DFT results

Task: estimate the LDA result for Mo3VTe2S6 (space group Pm).
Answer: cell volume V 224.7 Å³ and number of atoms in the cell 12

Q: What does r2SCAN give for BiPb2O6 (space group P-3)?
A: The unit cell volume (Z = 2) is 267.7 Å³ and the volume per atom is 14.87 Å³.

Task: estimate the r2SCAN result for MoSc2C2Cl (space group P63/mmc).
Answer: unit cell volume 162.2 Å³ and number of formula units Z 2

Q: What does r2SCAN give for GdNbO4 (space group P2/c)?
A: The volume of the unit cell (Z = 2) is 151.1 Å³.

Q: What does r2SCAN+rVV10 give for C16H4F6P2Se2 (space group P-1) (remark: doubtful: the cell isn't fully relaxed)?
A: The volume of the conventional unit cell is 374.8 Å³, the number of formula units Z is 1 and the volume per atom is 12.49 Å³.

Q: What does r2SCAN give for Pt5ScGe (space group P4/mmm)?
A: The volume of the unit cell (7 atoms) is 112.8 Å³ and the volume per atom is 16.11 Å³.

Q: What does r2SCAN give for Ga2TeS (space group P4/mmm)?
A: The conventional cell volume is 87.01 Å³ and the number of formula units Z is 1.

Task: estimate the PET-OMat-S (machine-learned potential) result for La2CoAg (space group P21/m) (remark: doubtful: it relaxed to a cell whose proportions differ from the given one's by over 8%).
Answer: cell volume (8 atoms) 206.3 Å³

Task: estimate the MACE-MPA-0 (machine-learned potential) result for WZ aluminium arsenide.
Answer: cell volume V (4 atoms) 94.04 Å³

Q: What does r2SCAN give for PtRh2Ru (space group R-3m)?
A: The unit cell volume (hexagonal axes, Z = 3) is 168.8 Å³.

Q: What does r2SCAN+U+rVV10 give for PdNdKO3 (space group C2/m)?
A: The cell volume V (Z = 4) is 367.7 Å³.

Task: estimate the r2SCAN+SOC result for Mg2Si2P3Bi (space group C2).
Answer: unit cell volume 372.2 Å³, number of atoms in the cell 16 and volume per atom 23.27 Å³

Task: estimate the r2SCAN result for Mg2GaGe (space group P21/m).
Answer: cell volume (8 atoms) 157.9 Å³

Q: What does HSE06 give for Al3Ru4Ge (space group P4/mmm)?
A: The volume of the conventional unit cell (8 atoms) is 105.3 Å³.

Task: estimate the WC result for AlYPAs (space group Cc).
Answer: unit cell volume (Z = 4) 344.3 Å³

Q: What does r2SCAN give for AcIr2Al2 (space group P4/nmm)?
A: The unit cell volume is 196.6 Å³ and the number of formula units Z is 2.

Q: What does PBEsol give for HfZrN2 (space group P-3m1)?
A: The volume of the conventional unit cell is 139.0 Å³ and the number of formula units Z is 3.

Task: estimate the MACE-MPA-0 (machine-learned potential) result for GeSe2 (germanium(IV) selenide) (space group I-42d).
Answer: cell volume (12 atoms) 345.6 Å³

Task: estimate the BLYP result for AlZnNi3Ca (space group P2/m).
Answer: unit cell volume (6 atoms) 93.46 Å³

Q: What does r2SCAN0 give for AlTi2N MAX phase?
A: The cell volume (Z = 2) is 102.3 Å³.

Task: estimate the PBEsol result for Zn2Cd2TeS3 (space group Cm).
Answer: unit cell volume 768.4 Å³ and number of formula units Z 4

Task: estimate the r2SCAN result for W2BaO4 (space group I41/amd).
Answer: unit cell volume 360.1 Å³ and number of formula units Z 4

Q: What does SevenNet-0 (machine-learned potential) give for ordered Cd0.2Mg0.8S0.8Se0.2 (space group I-4m2)?
A: The unit cell volume is 489.4 Å³ and the number of atoms in the cell is 20.

Task: estimate the r2SCAN+rVV10 result for Pd2La3KTe3 (space group P-3m1).
Answer: volume of the unit cell (Z = 2) 574.6 Å³ and volume per atom 31.92 Å³